Simulation summary

- Mn$_{5}$O$_{9}$F (P1, no. 1): r2SCAN+U+rVV10 effective mass of electrons at an angle of 4° to the crystallographic b axis 1.3 m0, m$_{e}$* (11° from c*) 1.8 m0, effective electron mass at 13° to the a direction 2.9 m0
- Na$_{3}$NbF$_{8}$ (C2/c, no. 15): r2SCAN effective mass of electrons at an angle of 12° to the normal of the (100) plane 14 m0, electron effective mass along b 14 m0, electron effective mass m$_{e}$* at 12° from c 38 m0
- K2MnI2Cl2 (C2/m): r2SCAN+U+rVV10 electron effective mass along b 1.0 m0, electron effective mass m$_{e}$* at 6° from c 11 m0, effective mass of electrons at an angle of 6° to the normal of the (100) plane 22 m0
- CaCeO$_{2}$Te (I4mm, no. 107): r2SCAN electron effective mass in the ab plane 14 m0, electron m* (∥ c) 17 m0
- Ca6N3HCl2 (P-3m1): r2SCAN electron effective mass in the ab plane 0.90 m0, electron m* (∥ c) 1.5 m0
- HgICl2 (P-1): r2SCAN+rVV10 electron effective mass along the a axis 0.036 m0, electron effective mass along b 13 m0, effective mass of electrons along the ab-plane normal 26 m0
- NaCd$_{2}$InO$_{4}$ (I$\bar{4}$2m, no. 121): r2SCAN electron effective mass in the ab plane 0.23 m0, electron m* (∥ c) 0.21 m0
- UHBrCl (R3m, no. 160): r2SCAN+rVV10 electron effective mass in the ab plane 12 m0, electron m* (∥ c) 46 m0
- K$_{3}$Au$_{3}$As$_{2}$ (R$\bar{3}$m, no. 166): r2SCAN+rVV10 electron effective mass in the ab plane 0.16 m0, electron m* (∥ c) 2.2 m0
- CsBiMo$_{2}$O$_{8}$ (P$\bar{3}$, no. 147): r2SCAN electron effective mass in the ab plane 2.4 m0, electron m* (∥ c) 6.3 m0
- CaHfV$_{2}$O$_{8}$ (I$\bar{4}$m2, no. 119): r2SCAN electron effective mass in the ab plane 1.1 m0, electron m* (∥ c) 0.90 m0
- KCuFeCl$_{5}$ (C2/c, no. 15): r2SCAN+U+rVV10 electron effective mass m$_{e}$* at 2° from c 1.3 m0, electron effective mass along b 8.1 m0, effective mass of electrons at an angle of 2° to the normal of the (100) plane 14 m0
- LiSr$_{2}$Al(CN$_{2}$)$_{4}$ (C2/c, no. 15): r2SCAN m$_{e}$* along [101] 0.54 m0, m$_{e}$* along [10$\bar{1}$] 0.88 m0, electron effective mass along b 2.0 m0
- Mn(NH$_{2}$)$_{2}$F$_{2}$ (C2/m, no. 12): r2SCAN+rVV10 electron effective mass along b 1.0 m0, effective electron mass at 7° to the a direction 16 m0, m$_{e}$* (7° from c*) 33 m0
- Ag$_{5}$AuF$_{6}$ (C2/m, no. 12): r2SCAN effective electron mass at 16° to the a direction 0.73 m0, electron effective mass along b 1.2 m0, m$_{e}$* (16° from c*) 2.3 m0
- C4H6CdO6 (P-1): r2SCAN+rVV10 electron effective mass along the a axis 2.0 m0, m$_{e}$* (15° from c*) 33 m0
- C$_{11}$H$_{10}$F$_{2}$O$_{2}$ (P$\bar{1}$, no. 2): r2SCAN+rVV10 effective mass of electrons at an angle of 24° to the normal of the (100) plane 3.6 m0, electron effective mass along a direction 10° from [110] 6.2 m0
- Li$_{2}$SrSiO$_{4}$ (P3$_{1}$21, no. 152): r2SCAN electron effective mass in the ab plane 0.67 m0, electron m* (∥ c) 0.68 m0
- La$_{8}$MgHf$_{4}$O$_{20}$ (Pm, no. 6): r2SCAN electron effective mass along b 1.4 m0
- ordered Sr$_{2}$NBr$_{0.2}$Cl$_{0.8}$ (R$\bar{3}$m, no. 166): r2SCAN electron effective mass in the ab plane 0.57 m0, electron m* (∥ c) 0.81 m0
- TlInCl$_{4}$ (I4$_{1}$/amd, no. 141): r2SCAN+rVV10 electron effective mass in the ab plane 0.65 m0, electron m* (∥ c) 7.9 m0
- C$_{24}$H$_{46}$Cl$_{2}$P$_{2}$Pd (P$\bar{1}$, no. 2): r2SCAN+rVV10 electron effective mass along a direction 11° from [1$\bar{1}$0] 13 m0
- BiIn2Te4 (P4/nnc): r2SCAN+rVV10 electron effective mass in the ab plane 0.55 m0, electron m* (∥ c) 0.21 m0
- AgNpBr5 (C2/c): r2SCAN+rVV10 electron effective mass along a direction 8° from [101] 9.2 m0, electron effective mass along b 28 m0, electron effective mass along a direction 6° from [10$\bar{1}$] 41 m0